{"formula": "2H-Au", "xc": "PBE", "unit cell volume [Å³]": 35.96, "number of atoms in the cell": 2}
{"formula": "Ti2RuO", "sg": "P21/m", "xc": "r²SCAN", "unit cell volume [Å³]": 1017, "number of formula units Z": 20}
{"formula": "LaYLu2O6", "sg": "P4/mmm", "xc": "mBEEF", "unit cell volume [Å³]": 148.3, "number of atoms in the cell": 10}
{"formula": "orthorhombic MgSiN2", "xc": "LDA", "unit cell volume (Z = 4) [Å³]": 167.1, "volume per atom [Å³]": 10.44}
{"formula": "HfCuNi3Zn", "sg": "R3m", "xc": "r²SCAN", "unit cell volume (hexagonal axes) [Å³]": 228.4, "number of formula units Z": 3, "volume per atom [Å³]": 12.69}
{"formula": "Y5Ge", "sg": "C2/m", "xc": "r²SCAN", "unit cell volume [Å³]": 380.4, "number of formula units Z": 2}
{"formula": "CdI2-type VCl2", "sg": "P-3m1", "xc": "RPBE", "remark": "it relaxed far from the starting structure", "unit cell volume [Å³]": 83.34, "number of atoms in the cell": 3}
{"formula": "Y3CoAl3Si2", "sg": "P-62m", "xc": "r²SCAN", "unit cell volume (Z = 1) [Å³]": 169.0, "volume per atom [Å³]": 18.78}